DFT results

## orthorhombic MgCaBa3 [Cmcm, #63]
HSEsol results
calculated Eg: 0.00 eV

## monoclinic SnZrSe4 [P2/m, #10]
hybrid DFT (HSE06) results
calculated Eg: 0.23 eV

## ScZrN2 [P4/mmm], -1.5% uniaxial strain along [110], other dimensions held
hybrid DFT (HSE06) results
wavenumber of the lowest-lying optical phonon at the Brillouin zone centre (negative if imaginary): 249.8 cm^-1

## P42/nmc HfO2(101)/I41/amd NbBO4(100) heterostructure
r2SCAN+rVV10 with HSE06 band edges results
VBO (HfO2 relative to NbBO4): -0.330 eV
CBO (HfO2 relative to NbBO4): 1.67 eV